Task: estimate the r2SCAN+U result for BaClFMnO4P (P21/c).
Answer: K/G 1.98, longitudinal wave speed cL 5.71 km/s, transverse sound velocity 3.14 km/s, average sound velocity 3.50 km/s, characteristic Debye temperature Θ 423 K and minimum lattice thermal conductivity κ_min 1.1 W/mK